Computed values

KHClF (Ima2) by DFT (r2SCAN) → volume of the conventional unit cell 310.2 Å³, number of atoms in the cell 16
Na₂SnMg₂Te₄ (C2/m) by DFT-PBEsol → unit cell volume (18 atoms) 555.9 Å³